DFT results

TlAuZrSe3 in P2_1/m, #11 by r2SCAN+rVV10 => cell volume (Z = 2) 298.9 Å³, volume per atom 24.91 Å³
YAlCO in R-3m, #166 by hybrid DFT (HSE06) => conventional cell volume (hexagonal axes) 318.5 Å³, number of formula units Z 6, volume per atom 13.27 Å³